DFT results

crystal; symmetry; functional; result
Ti3HfC3N; Amm2; SevenNet-l3i5 (machine-learned potential); volume of the unit cell (16 atoms) 170.7 Å³
Zr8Co7Bi8; F-43m; BEEF-vdW; "unit-cell volume 1942 Å³; number of formula units Z 4"
Cs2NaTlF6; Fm-3m; PBEsol; unit cell volume (Z = 4) 726.4 Å³
dinickel boride; I4/mcm; r2SCAN; "unit cell volume 102.3 Å³; number of formula units Z 4"